Computed values

CeAc4N5 in I4 by r²SCAN -> states at Fermi level with spin-orbit coupling 0.38 per eV per atom
TiRuTe in F-43m, no. 216, on the lattice of TiFeTe by r²SCAN -> static permittivity 24.8
Mg3WO6 in Ia-3, no. 206 by HSE -> theoretical least direct gap 4.95 eV
Ru2Si on CdSe(000-1) by r²SCAN -> interface energy 1.19 J/m²